| Compound | Space group | Method | Result |
|---|---|---|---|
| Cs2Tl3Cl5 | C2/m | r²SCAN+rVV10 | cell volume V (20 atoms) 713.4 Å³ |
| Cs2PdBi2 | Cmcm | HSE06 | unit cell volume 857.8 Å³; number of atoms in the cell 20 |
| Y3Zn2Ga | P-3m1 | r2SCAN | unit cell volume 136.3 Å³; number of formula units Z 1 |
| AlAg | C2/m | EAM (force field) | volume of the conventional unit cell (Z = 4) 133.6 Å³ |
| Nb6RuSn | Pm-3 | r²SCAN+SOC | cell volume 142.2 Å³; number of atoms in the cell 8 |
| HoO | Fm-3m | r2SCAN | cell volume V 107.7 Å³; number of atoms in the cell 8 |
| Nb2Ru3Mo4 | P-3m1 | HISS | cell volume 137.2 Å³; number of formula units Z 1; volume per atom 15.24 Å³ |
| chalcopyrite lithium gallium telluride | - | HSE06+D3 | volume of the conventional unit cell 446.2 Å³; number of formula units Z 4; volume per atom 27.89 Å³ |
| IrRh3Ni12 | Imm2 | PBEsol | cell volume V (Z = 2) 403.4 Å³; volume per atom 12.61 Å³ |
| PtInS4 | P3 | r²SCAN+rVV10 | conventional cell volume (Z = 12) 1625 Å³; volume per atom 22.57 Å³ |
| Cu2SbTe | Amm2 | r2SCAN | conventional cell volume 169.8 Å³; number of atoms in the cell 8; volume per atom 21.22 Å³ |
| KSrMn2Sb4 | P4mm | PBE | volume of the conventional unit cell (Z = 1) 237.1 Å³ |